{"compound": "As4Se7", "space_group": "P-1", "method": "r2SCAN+D3(BJ)", "volume of the unit cell [Å³]": 580.8, "number of atoms in the cell": 22}
{"compound": "BaLa3Pd", "space_group": "Pm-3m", "method": "DFT-LDA", "volume of the unit cell (Z = 1) [Å³]": 187.0}